First-principles data

[EAM (force field)] hcp Au in P63/mmc: volume of the unit cell = 34.06 Å³, number of atoms in the cell = 2
[DFT-r2SCAN] CdIn2 in I4/mmm: volume of the unit cell (Z = 2) = 148.8 Å³, volume per atom = 24.80 Å³
[DFT-PBEsol] YCo2Si in Cmcm: volume of the unit cell (16 atoms) = 238.2 Å³
[PBE+D3(BJ)] Se3Te5W4 in Pm, no. 6: volume of the unit cell = 275.8 Å³, number of formula units Z = 1
[DFT-r2SCAN] platinum gallium phosphide Pt5GaP in P4/mmm, no. 123: volume of the unit cell = 105.5 Å³, number of atoms in the cell = 7
[DFT (LDA)] indium(I) iodide in Pm-3m, no. 221: volume of the unit cell = 65.96 Å³, number of formula units Z = 1
[DFT-HSE06] Ni5Au3 in Cmmm (remark: doubtful: the cell isn't fully relaxed): volume of the unit cell = 227.7 Å³, number of formula units Z = 2, volume per atom = 14.23 Å³
[DFT-PBE] Ni5Hg4Ga intermetallic in P4/m, no. 83: volume of the unit cell (10 atoms) = 151.6 Å³
[TPSS] lithium strontium phosphide LiSrP in P63/mmc, no. 194: volume of the unit cell = 132.6 Å³, number of formula units Z = 2
[DFT-r2SCAN] Re3Pd intermetallic in P63/mmc, no. 194: volume of the unit cell (Z = 2) = 116.5 Å³
[DFT-r2SCAN] MgCoO3 in R-3: volume of the unit cell (hexagonal axes) = 279.0 Å³, number of atoms in the cell = 30
[optB88-vdW] half-Heusler BiRhZr: volume of the unit cell = 267.3 Å³, number of atoms in the cell = 12
[DFT-r2SCAN] Ta2W3Ni4 intermetallic in I4mm, no. 107: volume of the unit cell = 250.7 Å³, number of formula units Z = 2
[DFT-r2SCAN] Tc2MnAs in Fm-3m: volume of the unit cell (Z = 4) = 216.5 Å³, volume per atom = 13.53 Å³
[Stillinger-Weber (force field)] SSeTe2Zn4 in Cm, no. 8: volume of the unit cell = 399.1 Å³, number of atoms in the cell = 16
[DFT-r2SCAN] Ba3SrIr2 in P-3m1: volume of the unit cell = 519.0 Å³, number of formula units Z = 2, volume per atom = 43.25 Å³
[DFT-r2SCAN] La2CuAu3 intermetallic in Fmmm, no. 69: volume of the unit cell (48 atoms) = 1128 Å³
[PET-OMat-S (machine-learned potential)] Ca2Ge3N4SiSr2 in Pm, no. 6: volume of the unit cell = 206.7 Å³, number of formula units Z = 1
[WC] HfZnIn2 in P4/mmm: volume of the unit cell (4 atoms) = 77.71 Å³
[r²SCAN+rVV10] cesium scandium zirconium telluride Cs3Sc3ZrTe8 in R-3m, no. 166: volume of the unit cell (hexagonal axes) = 1660 Å³, number of atoms in the cell = 45
[SevenNet-l3i5 (machine-learned potential)] CrCsS7Sb2 in C2, no. 5: volume of the unit cell (22 atoms) = 720.8 Å³
[r²SCAN+rVV10] yttrium zinc telluride Y5ZnTe4 in I4/m, no. 87: volume of the unit cell = 567.8 Å³, number of formula units Z = 2, volume per atom = 28.39 Å³
[r²SCAN+rVV10] vanadium nickel phosphide VNi3P3 in Pbca, no. 61: volume of the unit cell = 684.3 Å³, number of formula units Z = 8
[SevenNet-0 (machine-learned potential)] cadmium mercury zinc selenide Cd3HgZn4Se8 in R3m, no. 160: volume of the unit cell (hexagonal axes, 48 atoms) = 1286 Å³